| Crystal | Theory | Remark | Hole barrier [eV] | measured |
|---|---|---|---|---|
| Co3Zr/a-SiO2 stack | r²SCAN with HSE06 band edges | a learned potential made the glass; doubtful | 5.348 | - |
| a-La0.6Mg0.4O1.3/4H-SiC | r²SCAN with hybrid band edges | a learned potential made the glass | 2.059 | - |
| a-Ba2Sc2O5/GaN | r²SCAN with hybrid band edges | a learned potential made the glass | 0.263 | - |
| amorphous Ti0.9Zn0.1O1.38N0.35 on GaN | r²SCAN with hybrid band edges | a learned potential made the glass | -0.054 | - |
| amorphous Zr0.8Ga0.2O1.9 on GaN | r²SCAN with hybrid band edges | a learned potential made the glass | 1.121 | - |
| largely disordered HfPb/a-ZrO2 stack, with 2 O/nm² at the interface | r²SCAN with HSE06 band edges | a learned potential made the glass; doubtful | 4.223 | - |
| a-Ga0.7Ti0.3O1.65/GaN | r²SCAN with hybrid band edges | a learned potential made the glass | 1.155 | - |
| a-Hf0.8Ga0.2O1.9/GaN | r²SCAN with hybrid band edges | a learned potential made the glass | 0.992 | - |
| a-Si0.8Al0.2O1.38N0.35/4H-SiC | r²SCAN with hybrid band edges | a learned potential made the glass | 2.075 | - |
| largely disordered La3Cu on amorphous ZrO2 with 2 O/nm² between them | r²SCAN with HSE06 band edges | a learned potential made the glass; doubtful | 4.397 | - |
| IrSr/a-Al2O3 stack | r²SCAN with HSE06 band edges | a learned potential made the glass; doubtful | 5.111 | - |
| a-Hf0.6P0.4O2.2/GaN | r²SCAN with hybrid band edges | a learned potential made the glass | 1.54 | - |
| Mo3Be/a-SiO2 stack | r²SCAN with HSE06 band edges | a learned potential made the glass; doubtful | 5.142 | - |
| crystalline Ni3Al/a-Al2O3 stack, with 4.5 O/nm² at the interface | r²SCAN with HSE06 band edges | a learned potential made the glass; doubtful | 3.143 | - |
| a-Sc0.7Y0.3O1.5/4H-SiC | r²SCAN with hybrid band edges | a learned potential made the glass | 2.25 | - |
| crystalline ScZrC2 on amorphous Al2O3 | r²SCAN with HSE06 band edges | a learned potential made the glass; doubtful | 4.987 | - |
| crystalline MoTaC2/a-HfO2 stack, with 4.5 O/nm² at the interface | r²SCAN with HSE06 band edges | a learned potential made the glass; doubtful | 3.827 | - |
| amorphous SiO2 on GaN(0001) | r²SCAN with dielectric-dependent hybrid r²SCAN band edges | a learned potential made the glass; doubtful; this method missed its lab check | 2.14 | the interface of GaN with SiO2: valence band offset = 2.4 eV (GaN's edge is the higher, ALD film, XPS) |
| AlPb/a-HfO2 stack | r²SCAN with HSE06 band edges | a learned potential made the glass; doubtful | 4.23 | - |
| largely disordered Re3Y/a-HfO2 stack, with 2 O/nm² at the interface | r²SCAN with HSE06 band edges | a learned potential made the glass; doubtful | 4.377 | - |
| crystalline Zr3TaN4/a-Al2O3 stack, with 2 O/nm² at the interface | r²SCAN with HSE06 band edges | a learned potential made the glass; doubtful | 4.301 | - |
| crystalline Re3Ir on amorphous HfO2 | r²SCAN with HSE06 band edges | a learned potential made the glass; doubtful | 3.506 | - |
| AlSc/a-HfSiO4 stack | r²SCAN with HSE06 band edges | a learned potential made the glass; doubtful | 5.053 | - |